Task: estimate the DFT-r2SCAN result for BaAl5 (P6/mmm, #191).
Answer: mean atoms-in-molecules (AIM) charge on Ba 1.09 e and mean atoms-in-molecules (AIM) charge on Al -0.22 e

Q: What does DFT-r2SCAN give for BaPd3Zn9 (C2/m, #12)?
A: The mean atoms-in-molecules (AIM) charge on Ba is 1.20 e, the mean atoms-in-molecules (AIM) charge on Pd is -0.66 e and the mean atoms-in-molecules (AIM) charge on Zn is 0.09 e.

Task: estimate the DFT-r2SCAN result for Rb2USi4O12 (P-1, #2).
Answer: mean atoms-in-molecules (AIM) charge on Rb 0.90 e, mean atoms-in-molecules (AIM) charge on U 3.08 e, mean atoms-in-molecules (AIM) charge on Si 3.34 e and mean atoms-in-molecules (AIM) charge on O -1.52 e

Q: What does DFT-r2SCAN give for Sc4InGaO (Cmcm, #63)?
A: The mean atoms-in-molecules (AIM) charge on Sc is 1.48 e, the mean atoms-in-molecules (AIM) charge on In is -2.17 e, the mean atoms-in-molecules (AIM) charge on Ga is -2.20 e and the mean atoms-in-molecules (AIM) charge on O is -1.54 e.

Q: What does r2SCAN+rVV10 give for Nb2IrS6 (C2/m, #12)?
A: The mean atoms-in-molecules (AIM) charge on Ir is 0.42 e, the mean atoms-in-molecules (AIM) charge on Nb is 1.93 e and the mean atoms-in-molecules (AIM) charge on S is -0.71 e.

Q: What does DFT-r2SCAN give for BiZr2O2 (I4/mmm, #139)?
A: The mean atoms-in-molecules (AIM) charge on Bi is -1.28 e, the mean atoms-in-molecules (AIM) charge on Zr is 2.02 e and the mean atoms-in-molecules (AIM) charge on O is -1.38 e.

Q: What does r2SCAN+U give for LiInNpCl6 (P-31c, #163)?
A: The mean atoms-in-molecules (AIM) charge on Li is 0.92 e, the mean atoms-in-molecules (AIM) charge on In is 0.87 e, the mean atoms-in-molecules (AIM) charge on Np is 2.36 e and the mean atoms-in-molecules (AIM) charge on Cl is -0.69 e.

Q: What does r2SCAN+U give for CsFeBP3O11 (Pnma, #62)?
A: The mean atoms-in-molecules (AIM) charge on Cs is 0.93 e, the mean atoms-in-molecules (AIM) charge on Fe is 2.12 e, the mean atoms-in-molecules (AIM) charge on B is 2.47 e, the mean atoms-in-molecules (AIM) charge on P is 3.91 e and the mean atoms-in-molecules (AIM) charge on O is -1.57 e.

Task: estimate the DFT-r2SCAN result for Ta5Mo4Fe (P4/mmm, #123).
Answer: mean atoms-in-molecules (AIM) charge on Ta 0.61 e, mean atoms-in-molecules (AIM) charge on Mo -0.58 e and mean atoms-in-molecules (AIM) charge on Fe -0.76 e

Task: estimate the r2SCAN+rVV10 result for C6H14Cl2MnN2O4 (P21, #4).
Answer: mean atoms-in-molecules (AIM) charge on N -1.33 e, mean atoms-in-molecules (AIM) charge on H 0.26 e, mean atoms-in-molecules (AIM) charge on Mn 1.53 e, mean atoms-in-molecules (AIM) charge on C 0.67 e, mean atoms-in-molecules (AIM) charge on O -1.24 e and mean atoms-in-molecules (AIM) charge on Cl -0.76 e

Task: estimate the DFT-r2SCAN result for LaRh3SiB (Cmcm, #63).
Answer: mean atoms-in-molecules (AIM) charge on La 1.60 e, mean atoms-in-molecules (AIM) charge on Rh -0.77 e, mean atoms-in-molecules (AIM) charge on Si 0.63 e and mean atoms-in-molecules (AIM) charge on B 0.10 e

Task: estimate the r2SCAN+rVV10 result for CsScGeS3 (P21/m, #11).
Answer: mean atoms-in-molecules (AIM) charge on Cs 0.82 e, mean atoms-in-molecules (AIM) charge on Sc 1.88 e, mean atoms-in-molecules (AIM) charge on Ge 0.76 e and mean atoms-in-molecules (AIM) charge on S -1.15 e

Q: What does r2SCAN+rVV10 give for La2YAs3 (I4/mmm, #139)?
A: The mean atoms-in-molecules (AIM) charge on La is 1.66 e, the mean atoms-in-molecules (AIM) charge on Y is 1.85 e and the mean atoms-in-molecules (AIM) charge on As is -1.72 e.

Task: estimate the r2SCAN+rVV10 result for Tl3InSb2Se6 (C2/m, #12).
Answer: mean atoms-in-molecules (AIM) charge on Tl 0.53 e, mean atoms-in-molecules (AIM) charge on In 1.23 e, mean atoms-in-molecules (AIM) charge on Sb 1.03 e and mean atoms-in-molecules (AIM) charge on Se -0.82 e

Q: What does DFT-r2SCAN give for Tm3Cu4Si4 (Immm, #71)?
A: The mean atoms-in-molecules (AIM) charge on Tm is 1.58 e, the mean atoms-in-molecules (AIM) charge on Cu is -0.34 e and the mean atoms-in-molecules (AIM) charge on Si is -0.85 e.

Task: estimate the r2SCAN+U result for Cs2Cu3ZrF12 (P21/m, #11).
Answer: mean atoms-in-molecules (AIM) charge on Cs 0.94 e, mean atoms-in-molecules (AIM) charge on Cu 1.46 e, mean atoms-in-molecules (AIM) charge on Zr 2.87 e and mean atoms-in-molecules (AIM) charge on F -0.76 e

Task: estimate the DFT-r2SCAN result for Fe8Sn2B3 (Pmmn).
Answer: mean atoms-in-molecules (AIM) charge on Fe 0.28 e, mean atoms-in-molecules (AIM) charge on Sn -0.14 e and mean atoms-in-molecules (AIM) charge on B -0.65 e

Task: estimate the r2SCAN+rVV10 result for Fr2KLuCl6 (Fm-3m, #225).
Answer: mean atoms-in-molecules (AIM) charge on Fr 0.90 e, mean atoms-in-molecules (AIM) charge on K 0.84 e, mean atoms-in-molecules (AIM) charge on Lu 2.13 e and mean atoms-in-molecules (AIM) charge on Cl -0.79 e

Task: estimate the DFT-r2SCAN result for TiNb3Mo4 (Pmmm).
Answer: mean atoms-in-molecules (AIM) charge on Ti 1.15 e, mean atoms-in-molecules (AIM) charge on Nb 0.53 e and mean atoms-in-molecules (AIM) charge on Mo -0.68 e

Task: estimate the DFT-r2SCAN result for In2Ti6Si2O(PO4)12 (R-3, #148).
Answer: mean atoms-in-molecules (AIM) charge on In 2.13 e, mean atoms-in-molecules (AIM) charge on Ti 2.47 e, mean atoms-in-molecules (AIM) charge on Si 3.38 e, mean atoms-in-molecules (AIM) charge on P 3.92 e and mean atoms-in-molecules (AIM) charge on O -1.49 e

Task: estimate the DFT-r2SCAN result for YAl2Sn2 (Cmcm, #63).
Answer: mean atoms-in-molecules (AIM) charge on Y 1.50 e, mean atoms-in-molecules (AIM) charge on Al 0.04 e and mean atoms-in-molecules (AIM) charge on Sn -0.79 e

Task: estimate the DFT-r2SCAN result for WFe4Al (F-43m).
Answer: mean atoms-in-molecules (AIM) charge on W -0.12 e, mean atoms-in-molecules (AIM) charge on Fe -0.30 e and mean atoms-in-molecules (AIM) charge on Al 1.33 e

Q: What does DFT-r2SCAN give for ordered Hf0.5Zr1.5Cu (P4mm, #99)?
A: The mean atoms-in-molecules (AIM) charge on Cu is -1.25 e.

Q: What does r2SCAN+rVV10 give for TcSO6F (P21/c, #14)?
A: The mean atoms-in-molecules (AIM) charge on Tc is 2.62 e, the mean atoms-in-molecules (AIM) charge on S is 4.12 e, the mean atoms-in-molecules (AIM) charge on O is -1.00 e and the mean atoms-in-molecules (AIM) charge on F is -0.72 e.

Task: estimate the DFT-r2SCAN result for Dy5(BO3)2F9 (C2/c, #15).
Answer: mean atoms-in-molecules (AIM) charge on Dy 2.35 e, mean atoms-in-molecules (AIM) charge on B 2.42 e, mean atoms-in-molecules (AIM) charge on O -1.55 e and mean atoms-in-molecules (AIM) charge on F -0.81 e

Q: What does DFT-r2SCAN give for CuInGa2 (Cmcm)?
A: The mean atoms-in-molecules (AIM) charge on Cu is -0.40 e, the mean atoms-in-molecules (AIM) charge on In is 0.40 e and the mean atoms-in-molecules (AIM) charge on Ga is 0.00 e.

Task: estimate the DFT-r2SCAN result for AgZn4Ga5 (C2/m, #12).
Answer: mean atoms-in-molecules (AIM) charge on Ag -0.27 e, mean atoms-in-molecules (AIM) charge on Zn 0.05 e and mean atoms-in-molecules (AIM) charge on Ga 0.02 e

Task: estimate the DFT-r2SCAN result for SrPd2Al9 (I41/amd, #141).
Answer: mean atoms-in-molecules (AIM) charge on Sr 1.30 e, mean atoms-in-molecules (AIM) charge on Pd -2.98 e and mean atoms-in-molecules (AIM) charge on Al 0.52 e

Q: What does r2SCAN+rVV10 give for Cs3BiBr6 (P42/m, #84)?
A: The mean atoms-in-molecules (AIM) charge on Cs is 0.85 e, the mean atoms-in-molecules (AIM) charge on Bi is 1.52 e and the mean atoms-in-molecules (AIM) charge on Br is -0.68 e.

Task: estimate the r2SCAN+U result for U2PuO6 (Immm).
Answer: mean atoms-in-molecules (AIM) charge on U 2.65 e, mean atoms-in-molecules (AIM) charge on Pu 2.47 e and mean atoms-in-molecules (AIM) charge on O -1.30 e

Task: estimate the r2SCAN+U result for K2BiPuO6 (Fm-3m).
Answer: mean atoms-in-molecules (AIM) charge on K 0.87 e, mean atoms-in-molecules (AIM) charge on Bi 2.10 e, mean atoms-in-molecules (AIM) charge on Pu 2.73 e and mean atoms-in-molecules (AIM) charge on O -1.09 e

Q: What does DFT-r2SCAN give for Ca4Ag2Au5 (P2/m, #10)?
A: The mean atoms-in-molecules (AIM) charge on Ca is 1.44 e, the mean atoms-in-molecules (AIM) charge on Ag is -0.61 e and the mean atoms-in-molecules (AIM) charge on Au is -0.91 e.